NiSi on InAs(110) by r2SCAN with HSE06 band edges (remark: this method failed a lab check: a barrier's change between two contacts on one III–V crystal; this method failed a lab check: a barrier's change between two nitrides or other such compounds on Si or Ge) -> ΦBn -0.475 eV, ΦBp 0.724 eV
Y2Au on SiGe(001) by r2SCAN with HSE06 band edges (remark: this method failed its lab check) -> ΦBn 0.22 eV, ΦBp 0.81 eV
ZnO(10-10)/RuO2 interface by r2SCAN with HSE06 band edges (remark: this method failed its lab check) -> ΦBn 0.80 eV, ΦBp 1.70 eV
Cd2SeTe(110)/V3Si interface by r2SCAN with HSE06 band edges (remark: this method failed a lab check: a barrier's change between two contacts on one III–V crystal; this method failed a lab check: a barrier's change between two nitrides or other such compounds on Si or Ge) -> ΦBn -0.35 eV, ΦBp 1.45 eV